Computed values

1. Au1 La1 Te2 in P-421m: r²SCAN+rVV10 shifted to the HSE06 gap zero-frequency electronic refractive index 3.32, electronic dielectric constant 11.0, index of refraction n for 589 nm light 4.05, long-wavelength birefringence 0.154, optical birefringence at 589 nm 0.368, direct absorption edge (α = 1 μm⁻¹) 1.10 eV
2. O6 Rb3 Tb2 Y1 in C2/m: r²SCAN shifted to the HSE06 gap zero-frequency electronic refractive index 1.83, electronic dielectric constant 3.35, index of refraction n for 589 nm light 1.86, long-wavelength birefringence 0.063, optical birefringence at 589 nm 0.067, νd 41
3. Ba1 Ni2 O8 P2 in R-3: r²SCAN+U shifted to the HSE06 gap zero-frequency electronic refractive index 1.74, electronic dielectric constant 3.04, index of refraction n for 589 nm light 1.76, long-wavelength birefringence 0.009, optical birefringence at 589 nm 0.009, νd 58
4. Cl2 F8 Sr1 in I422: r²SCAN shifted to the HSE06 gap zero-frequency electronic refractive index 1.66, electronic dielectric constant 2.76, index of refraction n for 589 nm light 1.69, long-wavelength birefringence 0.204, optical birefringence at 589 nm 0.219, νd 32